First-principles data

r²SCAN+rVV10 gives amorphous Si34Ge8Se58 (remark: a learned potential made the glass; this method failed its lab check; its conductivities tend to be low) a thermal conductivity at 300 K from Allen-Feldman theory of 0.173 W/(m·K) and a thermal diffusivity a (T = 300 K) of 0.135 mm²/s.

r²SCAN+rVV10 predicts that amorphous Al75Ti25 oxide (remark: a learned potential made the glass; this method failed its lab check; its conductivities tend to be low) has a thermal conductivity at 300 K from Allen-Feldman theory of 1.45 W/(m·K) and a thermal diffusivity a (T = 300 K) of 0.561 mm²/s.

r²SCAN+rVV10 gives C:H glass (12 at.% H, density 3.036 g/cm³) (remark: a learned potential made the glass; the glass is under strong stress; this method failed its lab check; its conductivities tend to be low) a thermal conductivity at 300 K from Allen-Feldman theory of 2.32 W/(m·K) and a thermal diffusivity a (T = 300 K) of 1.20 mm²/s.

r²SCAN+rVV10 predicts that Si-Al-La-O glass (cation ratio Si:Al:La = 37:35:28) (remark: a learned potential made the glass; this method failed its lab check; its conductivities tend to be low) has a thermal conductivity at 300 K from Allen-Feldman theory of 0.756 W/(m·K) and a thermal diffusivity a (T = 300 K) of 0.366 mm²/s.

r²SCAN+rVV10 gives amorphous Si oxynitride with 67% N (remark: a learned potential made the glass; this method failed its lab check; its conductivities tend to be low) a thermal conductivity at 300 K from Allen-Feldman theory of 1.24 W/(m·K) and a thermal diffusivity a (T = 300 K) of 0.629 mm²/s.

r²SCAN+rVV10 gives In-Zn-Zr-O glass (cation ratio In:Zn:Zr = 55:24:21) (remark: a learned potential made the glass; this method failed its lab check; its conductivities tend to be low) a thermal conductivity at 300 K from Allen-Feldman theory of 0.835 W/(m·K) and a thermal diffusivity a (T = 300 K) of 0.332 mm²/s.

r²SCAN+rVV10 predicts that amorphous Sn58Zn27W15 oxide (remark: a learned potential made the glass; this method failed its lab check; its conductivities tend to be low) has a thermal conductivity at 300 K from Allen-Feldman theory of 0.712 W/(m·K) and a thermal diffusivity a (T = 300 K) of 0.292 mm²/s.

r²SCAN+rVV10 gives Nb-Ge-Zr-O glass (cation ratio Nb:Ge:Zr = 72:14:14) (remark: a learned potential made the glass; this method failed its lab check; its conductivities tend to be low) a thermal conductivity at 300 K from Allen-Feldman theory of 0.762 W/(m·K) and a thermal diffusivity a (T = 300 K) of 0.361 mm²/s.